Computed values

| Compound | Symmetry | Theory | Result |
|---|---|---|---|
| Mg2Fe3In | R-3m | PBEsol+DMFT | γ 127.26 mJ/(mol K²) |
| Sc8NSe4S3 | R-3m | r²SCAN | formation energy relative to the convex hull 77 meV per atom; cohesive energy (E_coh) 5.44 eV per atom; DOS(E_F) 0.44 per eV per atom; Sommerfeld parameter γ from the bare DOS at E_F 16.6 mJ/(mol K²); density 4.48 g/cc |